Simulation summary

4H-SiC (space group P63mc), Ge on Si's site next to Si on C's site
functional: r2SCAN
remark: Ge_Si–Si_C(+1) can rearrange into a lower defect
complex binding energy (Ge_Si[0] + Si_C[+] → (Ge_Si–Si_C)[+], positive if bound): 0.12 eV